Within DFT (r2SCAN), the 189Os Mössbauer parameters of monoclinic Na$_{4}$OsN$_{3}$ (sodium osmium nitride) in Cc is found to have an isomer shift against a source of ¹⁸⁹Ir (Os) of -3.16 mm/s.
Within DFT (r2SCAN), the 189Os Mössbauer parameters of orthorhombic Na$_{3}$OsN$_{3}$ (sodium osmium nitride) in Cmcm is found to have an isomer shift against a source of ¹⁸⁹Ir (Os) of -4.18 mm/s.
Within DFT (r2SCAN), the 189Os Mössbauer parameters of Cr3Si-type OsMo$_{3}$ is found to have an isomer shift against a source of ¹⁸⁹Ir (Os) of -1.40 mm/s and a quadrupole coupling (Os) of 0.00 mm/s.
Within DFT (r2SCAN), the 189Os Mössbauer parameters of monoclinic Ce$_{6}$Os$_{2}$Pb intermetallic in C2/m is found to have an isomer shift against a source of ¹⁸⁹Ir (Os) of -1.84 mm/s.